Calculated properties

Formula; Symmetry; Functional; Result
rhombohedral Sb₂SeTe₂; #160; PBE+D3(BJ); "cell volume V (hexagonal axes, Z = 3) 440.4 Å³; volume per atom 29.36 Å³"
orthorhombic Al₃GaPAs₃; #25; HSE06; "cell volume V 178.4 Å³; number of formula units Z 1"
TaPt5; P-62m; PET-OMat-S (machine-learned potential); cell volume V (6 atoms) 94.91 Å³
RuFe; Pm-3m; PBE; cell volume V (2 atoms) 25.94 Å³
tetragonal ZnRu₃Ta₈; #123; r2SCAN; "cell volume V 198.0 Å³; number of atoms in the cell 12"
hexagonal MoSeS; #187; r²SCAN+D4; "cell volume V 116.5 Å³; number of formula units Z 2"
tetragonal BeB₂C₂; #115; PBE; "cell volume V 31.50 Å³; number of formula units Z 1"
trigonal W₂ScCsO₈; #164; r2SCAN; "cell volume V (Z = 1) 240.4 Å³; volume per atom 20.03 Å³"
YCo4Ga; F-43m; rMS-RPBEl; "cell volume V 329.1 Å³; number of formula units Z 4; volume per atom 13.71 Å³"
triclinic Na₂H₄NiSe₂O₁₀; #2; MACE-MPA-0 (machine-learned potential); "cell volume V 214.8 Å³; number of atoms in the cell 19"
orthorhombic WZrNb; #74; PET-MAD-S 1.6 (machine-learned potential); "cell volume V 232.3 Å³; number of formula units Z 4"
orthorhombic PtRuMoNb; #40; SevenNet-0 (machine-learned potential); cell volume V (Z = 4) 254.0 Å³
orthorhombic AuAlBa₂; #38; mBEEF; "cell volume V 284.7 Å³; number of formula units Z 2"
tetragonal PtNiTi₂Ge₂; #115; PBEsol; "cell volume V (Z = 1) 95.76 Å³; volume per atom 15.96 Å³"
Pb3Fe2WO9; P-3m1; PBE+U; cell volume V (Z = 1) 195.0 Å³
monoclinic In₂O₃; #12; r2SCAN; cell volume V (Z = 4) 264.0 Å³